Simulation summary

Formula & Space group & Theory & Result \\
\hline
SnNi$_2$Zr$_2$ & Cmmm & HISS & unit-cell volume (Z = 2) 172.9 Å³ \\
SnHgPb$_2$Te$_4$ & R3m & r²SCAN & unit-cell volume (hexagonal axes) 783.8 Å³; number of atoms in the cell 24 \\
Hg$_2$CdTe$_3$ & C222 & Stillinger-Weber (force field) & unit-cell volume 811.0 Å³; number of atoms in the cell 24; volume per atom 33.79 Å³ \\
YSb$_3$Te$_6$ & R3m & optB86b-vdW & unit-cell volume (hexagonal axes) 984.9 Å³; number of atoms in the cell 30 \\
V$_{12}$Li$_5$O$_{30}$ & Amm2 & r²SCAN & unit-cell volume (Z = 2) 1196 Å³ \\
Al$_3$GaP$_2$As$_2$ & Amm2 & SCAN & unit-cell volume 344.6 Å³; number of atoms in the cell 16; volume per atom 21.54 Å³ \\
SnHgF$_8$ & Cmmm & r²SCAN+rVV10 & unit-cell volume (Z = 2) 284.0 Å³ \\
BaZr(AsO4)2 & C2/m & r²SCAN & unit-cell volume (24 atoms) 385.0 Å³ \\